With r2SCAN+rVV10 with HSE06 band edges, we obtain for an orthorhombic CsS (011)/hexagonal tungsten diselenide (0001) heterostructure a valence offset (film less substrate) of 0.859 eV and a conduction offset (film less substrate) of 2.15 eV.
With r2SCAN+rVV10 with HSE06 band edges, we obtain for a cubic lithium iodide (111)/hexagonal lithium phosphide (10-10) heterostructure, fit 4 a valence offset (film less substrate) of -2.17 eV and a conduction offset (film less substrate) of 1.51 eV.
With r2SCAN+rVV10 with HSE06 band edges, we obtain for an orthorhombic OsAs<sub>2</sub> (001)/tetragonal copper indium sulfide (101) heterostructure a valence offset (film less substrate) of 0.193 eV and a conduction offset (film less substrate) of 0.259 eV.
With r2SCAN+rVV10 with HSE06 band edges, we obtain for a hexagonal sodium peroxide (10-10)/cubic carbon (110) heterostructure a valence offset (film less substrate) of -1.36 eV and a conduction offset (film less substrate) of -2.69 eV.
With r2SCAN+rVV10 with HSE06 band edges, we obtain for Pnma BaSi2O5(100) on R-3c ScBO3(10-14) a valence offset (film less substrate) of -1.36 eV and a conduction offset (film less substrate) of -1.00 eV.
With r2SCAN+rVV10, we obtain for a tetragonal Ga<sub>2</sub>AsP (100) [zincblende (110)]/tetragonal copper gallium diselenide (110) heterostructure (remark: not checked against measurements) a valence offset (film less substrate) of -0.20 eV and a conduction offset (film less substrate) of 0.62 eV.
Calculations on a cubic rubidium auride (110)/cubic Bi<sub>12</sub>GeO<sub>20</sub> (110) heterostructure with r2SCAN+rVV10 with HSE06 band edges yield a valence offset (film less substrate) of 1.95 eV and a conduction offset (film less substrate) of -1.24 eV.
Calculations on an orthorhombic Si<sub>2</sub>CN<sub>4</sub> (100)/cubic hafnium oxide (110) heterostructure with r2SCAN+rVV10 with HSE06 band edges yield a valence offset (film less substrate) of 0.744 eV and a conduction offset (film less substrate) of 1.08 eV.
With r2SCAN+rVV10 with HSE06 band edges, we obtain for an orthorhombic strontium metatantalate (101)/monoclinic barium orthotitanate (001) heterostructure a valence offset (film less substrate) of 0.0787 eV and a conduction offset (film less substrate) of -0.883 eV.
With r2SCAN+rVV10 with HSE06 band edges, we obtain for a cubic barium zirconate (110)/cubic calcium pyrotantalate (110) heterostructure a valence offset (film less substrate) of -0.381 eV and a conduction offset (film less substrate) of 0.587 eV.
Calculations on F-43m InSb(110) on Pnma GeS(001) with r2SCAN+rVV10 with HSE06 band edges yield a valence offset (film less substrate) of 0.60 eV and a conduction offset (film less substrate) of -1.00 eV.
With r2SCAN+rVV10 with HSE06 band edges, we obtain for an orthorhombic dicalcium germanide (100)/monoclinic zinc tungstate (010) heterostructure a valence offset (film less substrate) of 3.95 eV and a conduction offset (film less substrate) of 0.29 eV.
With r2SCAN+rVV10 with HSE06 band edges, we obtain for a cubic lead selenide (100)/tetragonal Ag<sub>2</sub>BaGeS<sub>4</sub> (001) heterostructure a valence offset (film less substrate) of 0.52 eV.
Calculations on a tetragonal copper gallium telluride (110)/tetragonal copper aluminum ditelluride (110) heterostructure, fit 3 with r2SCAN+rVV10 with dielectric-dependent hybrid r2SCAN band edges (remark: this method missed its lab check) yield a valence offset (film less substrate) of 0.36 eV and a conduction offset (film less substrate) of -0.74 eV.
With r2SCAN+rVV10 with HSE06 band edges, we obtain for a tetragonal zirconia (101)/hexagonal gallium nitride (10-10) heterostructure, fit 2 a valence offset (film less substrate) of -2.29 eV and a conduction offset (film less substrate) of 0.206 eV. Experimentally, the interface of GaN with ZrO2 has a valence band offset of 1 eV (GaN's edge is the higher, film, ZrO2 by atomic layer deposition, XPS) and a conduction band offset of 1.2 eV (ZrO2's edge is the higher, film, ZrO2 by atomic layer deposition, XPS).
With r2SCAN+rVV10 with HSE06 band edges, we obtain for a triclinic HZO (001) [baddeleyite (001)]/cubic bismuth germanate (100) heterostructure a valence offset (film less substrate) of -0.651 eV.
Calculations on a tetragonal Rb<sub>2</sub>HgO<sub>2</sub> (001)/cubic strontium titanate (100) heterostructure with r2SCAN+rVV10 with HSE06 band edges yield a valence offset (film less substrate) of -0.922 eV and a conduction offset (film less substrate) of -0.864 eV.
Calculations on I41/a CaWO4(001) on Fm-3m PrN(100) with r2SCAN+rVV10 with HSE06 band edges (remark: 4f levels left out) yield a valence offset (film less substrate) of -4.95 eV and a conduction offset (film less substrate) of 0.209 eV.
With r2SCAN+rVV10 with HSE06 band edges, we obtain for an orthorhombic silicon disulfide (010)/tetragonal potassium tetrafluoroaluminate (001) heterostructure a valence offset (film less substrate) of 1.25 eV and a conduction offset (film less substrate) of -4.57 eV.
Calculations on F-43m AlP(100) on F-43m CuCl(100), fit 2 with HSE06 (remark: this method missed its lab check) yield a valence offset (film less substrate) of -0.46 eV and a conduction offset (film less substrate) of -0.55 eV.
Calculations on a rhombohedral Bi<sub>2</sub>GeTe<sub>4</sub> (0001)/cubic silicon (100) heterostructure, fit 4 with r2SCAN+rVV10 with HSE06 band edges yield a valence offset (film less substrate) of -0.147 eV and a conduction offset (film less substrate) of -0.919 eV.
With r2SCAN+rVV10 with HSE06 band edges, we obtain for Cmce Ta3I7(001) on I-4 Cu2ZnSnS4(001), fit 2 a valence offset (film less substrate) of -0.337 eV and a conduction offset (film less substrate) of -0.424 eV.
Calculations on a cubic indium arsenide (110)/hexagonal molybdenum ditelluride (0001) heterostructure with r2SCAN+rVV10 with HSE06 band edges yield a valence offset (film less substrate) of 0.11 eV and a conduction offset (film less substrate) of -0.81 eV.
Calculations on a cubic zirconia (110)/triclinic In<sub>4</sub>Sn<sub>3</sub>O<sub>12</sub> (001) heterostructure, fit 2 with r2SCAN+rVV10 with HSE06 band edges yield a valence offset (film less substrate) of 0.966 eV and a conduction offset (film less substrate) of 3.18 eV.
With r2SCAN+rVV10 with HSE06 band edges, we obtain for a tetragonal AlGaAs<sub>2</sub> (100) [zincblende (110)]/orthorhombic Ca<sub>3</sub>SiO (100) heterostructure a valence offset (film less substrate) of -0.85 eV and a conduction offset (film less substrate) of 0.34 eV.
Calculations on Pnma Sb2Se3(101) on P4/nmm PrOBr(001) with r2SCAN+rVV10 with HSE06 band edges (remark: 4f levels left out) yield a valence offset (film less substrate) of 1.67 eV and a conduction offset (film less substrate) of -2.36 eV.
Calculations on Fm-3m SrCl2(111) on Pnma LaBO3(100) with r2SCAN+rVV10 with HSE06 band edges yield a valence offset (film less substrate) of 1.04 eV and a conduction offset (film less substrate) of 0.951 eV.
Calculations on a cubic calcium telluride (100)/orthorhombic yttrium borate (100) heterostructure with r2SCAN+rVV10 with HSE06 band edges yield a valence offset (film less substrate) of 4.06 eV and a conduction offset (film less substrate) of -1.03 eV.
Calculations on an orthorhombic Si<sub>2</sub>CN<sub>4</sub> (100)/cubic cadmium telluride (100) heterostructure with r2SCAN+rVV10 with HSE06 band edges yield a valence offset (film less substrate) of -1.94 eV and a conduction offset (film less substrate) of 2.54 eV.
Calculations on P-1 HfZrO4(110) [baddeleyite (110)] on P42/mnm MgF2(101) with r2SCAN+rVV10 with HSE06 band edges yield a valence offset (film less substrate) of 2.65 eV and a conduction offset (film less substrate) of -1.61 eV.
With r2SCAN+rVV10 with HSE06 band edges, we obtain for Fm-3m LiCl(100) on Fm-3m BaSe(100) a valence offset (film less substrate) of -2.31 eV and a conduction offset (film less substrate) of 2.92 eV.
Calculations on a tetragonal zinc germanium arsenide (110)/tetragonal cadmium tin phosphide (110) heterostructure with r2SCAN+rVV10 with HSE06 band edges (remark: not checked against measurements) yield a valence offset (film less substrate) of 0.44 eV and a conduction offset (film less substrate) of 0.26 eV.